| formula | space group | system | functional | remark | result |
|---|---|---|---|---|---|
| Cu₂ZnSnS₄ | P-42c, No. 112 | mobile electrons | r²SCAN with spin–orbit coupling | The undoped crystal's own electrons and holes change the coefficient by 10 μV/K or more up to 10¹⁸ per cm³ at 600 K and up to 10¹⁹ at 900 K, and the second set's often at heavier doping and lower temperature too. Those values hang on the gap, and on giving electrons and holes the same relaxation time. r2SCAN usually makes a gap too narrow. HSE06 gives these bands a gap of 1.28 eV | Seebeck coefficient at 300 K (doping 1e+18 per cm³) -232 μV/K; Seebeck coefficient at 300 K (doping 1e+19 per cm³) -86 μV/K; Seebeck coefficient at 300 K (doping 1e+20 per cm³) -41 μV/K |
| CuScSb₂S₅ | Cmc2₁, No. 36 | hole-type charge carriers | r²SCAN with spin–orbit coupling | The undoped crystal's own electrons and holes change the coefficient by 10 μV/K or more up to 10¹⁸ per cm³ at 900 K, and the second set's often at heavier doping and lower temperature too. Those values hang on the gap, and on giving electrons and holes the same relaxation time. r2SCAN usually makes a gap too narrow. HSE06 gives these bands a gap of 1.53 eV | Seebeck coefficient at 300 K (doping 1e+18 per cm³) 550 μV/K; Seebeck coefficient at 300 K (doping 1e+19 per cm³) 354 μV/K; Seebeck coefficient at 300 K (doping 1e+20 per cm³) 168 μV/K; Seebeck coefficient at 300 K (doping 1e+21 per cm³) 40 μV/K |
| MgZn3W4O16 | P2 | electrons | r²SCAN with spin–orbit coupling | - | Seebeck coefficient at 300 K (doping 1e+18 per cm³) -574 μV/K; Seebeck coefficient at 300 K (doping 1e+19 per cm³) -377 μV/K; Seebeck coefficient at 300 K (doping 1e+20 per cm³) -193 μV/K; Seebeck coefficient at 300 K (doping 1e+21 per cm³) -67 μV/K |